Computed values

Nickel incorporated on the tungsten sublattice in WMoS₄ (Cmm2) (in the growth regime where the defect forms most readily) was studied in r2SCAN+rVV10 with HSE06 band edges, where its ΔHf (EF = E_VBM + Eg/2) equals 2.62 eV.